Calculated properties

SrWON2 [No. 29] | r2SCAN meta-GGA | energy above hull (E_hull) 6 meV per atom | crystal binding energy relative to isolated atoms 6.04 eV atom⁻¹ | density 8.05 g/cm³ | formation energy per atom including spin-orbit coupling -1.586 eV atom⁻¹
Gd3CoAlS7 [No. 173] | r2SCAN meta-GGA | energy above hull (E_hull) 21 meV per atom | crystal binding energy relative to isolated atoms 5.24 eV atom⁻¹ | density 5.20 g/cm³
forsterite (Mg2SiO4) | r2SCAN meta-GGA | energy above hull (E_hull) 0.0 meV per atom | crystal binding energy relative to isolated atoms 5.86 eV atom⁻¹ | density 3.23 g/cm³; vs measured: density 3.22 g/cm³ (forsterite, specific gravity)
TlAlP2O7 [No. 14] | r2SCAN meta-GGA | energy above hull (E_hull) 0.0 meV per atom | crystal binding energy relative to isolated atoms 5.44 eV atom⁻¹ | density 4.78 g/cm³ | formation energy per atom including spin-orbit coupling -2.486 eV atom⁻¹
Sc2OCl3 [No. 12] | r²SCAN+rVV10 | energy above hull (E_hull) 15 meV per atom | crystal binding energy relative to isolated atoms 5.34 eV atom⁻¹ | density 3.03 g/cm³
BePo [No. 186] | r²SCAN+rVV10 | energy above hull (E_hull) 6 meV per atom | crystal binding energy relative to isolated atoms 3.28 eV atom⁻¹ | density 7.25 g/cm³ | formation energy per atom including spin-orbit coupling 0.016 eV atom⁻¹; vs measured: BePo (sphalerite, F-43m): density 7.3 g/cm³
Sr2Bi2Te5 [No. 164] | r²SCAN+rVV10 | energy above hull (E_hull) 36 meV per atom | crystal binding energy relative to isolated atoms 3.41 eV atom⁻¹ | density 6.32 g/cm³ | formation energy per atom including spin-orbit coupling -0.970 eV atom⁻¹
NH4RbBr2 [No. 141] | r2SCAN meta-GGA | energy above hull (E_hull) 24 meV per atom | crystal binding energy relative to isolated atoms 3.10 eV atom⁻¹ | density 2.69 g/cm³